Calculated properties

Crystal & Symmetry & System & Functional & Remark & Result & lab value \\
\hline
monoclinic MnNa₃Np₂Se₆ & C2/m, monoclinic & - & r²SCAN+rVV10 & - & atomization energy per atom 4.25 eV atom⁻¹; crystallographic density Dx 5.96 g/cc & - \\
rhombohedral Nb₃Ru₃Ta₂ & R3m, rhombohedral & - & r²SCAN & - & average interband contribution to Im(ε) in the 800–2500 nm range 44 & - \\
tetragonal Hg₃S₅Zn₂ & I-4m2, tetragonal & cell parameters taken from Cd₃Zn₂S₅ & r²SCAN & - & photon energy at which the absorption coefficient reaches 10 μm⁻¹ 2.306 eV; reflectance at 589 nm 24.17 %; refractive index n (λ = 589 nm) 2.886; extinction coefficient at 589 nm 0.351; refractive index n (λ = 193 nm) 2.516; extinction coefficient at 193 nm 1.813 & - \\
triclinic C₂₄H₃₄CoN₂O₁₀ & P-1, triclinic & - & r²SCAN+rVV10 & - & average volume per atom 8.4 Å³/atom & - \\
tetragonal Gd₂InZn₂ & P4/mbm, tetragonal & - & MACE-MPA-0 (machine-learned potential) & without LO-TO splitting & highest-frequency Γ mode without LO–TO splitting 175 cm-1 & - \\
CrRh6Ga & P4/mmm & - & r²SCAN & - & EFG tensor eigenvalue Vzz for Cr -1.02 ×10²¹ V/m²; asymmetry parameter η of the Cr EFG tensor 0.00; magnitude of the Cr quadrupole coupling constant 3.69 MHz; highest-frequency Cr NQR line 1.85 MHz; EFG tensor eigenvalue Vzz for Ga 0.57 ×10²¹ V/m²; asymmetry parameter η of the Ga EFG tensor 0.00 & - \\
orthorhombic FeV₁₁ & Immm, orthorhombic & - & r²SCAN & - & crystallographic density Dx 6.52 g/cc & - \\
hexagonal C₂Nb₄SSn & P-6m2, hexagonal & - & r²SCAN & - & reflectivity (450 nm) 42 %; reflectivity (550 nm) 54 %; reflectivity (633 nm) 62 %; reflectivity (650 nm) 64 % & - \\
rhombohedral Co₂PtSc₄ & R-3m, rhombohedral & - & r²SCAN & - & 3d-projected electron count per Sc site in the occupied bands 1.9; normalized first moment of the occupied Sc 3d projected density of states about EF -1.73 eV; 3d-projected electron count per Co site in the occupied bands 8.0; normalized first moment of the occupied Co 3d projected density of states about EF -1.60 eV; 5d-projected electron count per Pt site in the occupied bands 8.9; normalized first moment of the occupied Pt 5d projected density of states about EF -4.09 eV & - \\
LiNbO3-type ZnTiO3 & R3c & Ce substituting for Ti, 1 in 8 & HSE06 & - & theoretical widest DOS gap near the Fermi level EF 4.242 eV; theoretical HOMO-LUMO energy gap ΔEHL 4.242 eV & undoped ZnTiO3 (R-3): band gap = 3.1 eV \\
tetragonal CaNiO₄Y & I4mm, tetragonal & - & r²SCAN & - & TCW 678 K & - \\
orthorhombic GeO₈Ti₃ & C222, orthorhombic & vacant germanium site, in the growth limit that most favours this defect & r²SCAN with HSE06 band edges & further charges may be stable & E_form (EF at midgap) 4.60 eV & - \\